Calculated properties

compound; symmetry; theory; nearest neighbours (Np–H) [Å]; nearest neighbours (Np–P) [Å]; nearest neighbours (H–Te) [Å]
Np2PH2Te; P-3m1; r²SCAN; 2.29; 2.88; 3.12